SnGe₃S₈ (P1)
functional: DD-PBE0
calculated band gap: 3.24 eV

MnHf2S4 (Fd-3m)
functional: r²SCAN
energy width of the hyperbolic regime: 0.00 eV
chroma: 19
L* value: 46
a* (+ red, − green): -7
b* component in CIE L*a*b* color space: -18
lowest of the three principal plasma energies: 3.13 eV